Compound	Space group	Method	Result
rubidium rhodium telluride (RbRh₂Te₂)	I4/mmm	r2SCAN+rVV10	ρ 7.07 g cm⁻³; cohesive energy per atom 4.01 eV atom⁻¹; Fermi-level density of states 0.765 per eV per atom
CsSnIBr₂	P4/mbm	r2SCAN+rVV10	effective mass of electrons 0.13 mₑ